Task: estimate the HISS result for BeSiO3 in R-3c.
Answer: calculated Eg (HISS) 9.50 eV and calculated smallest vertical gap relative to the band gap Eg, both from HISS 0.00 eV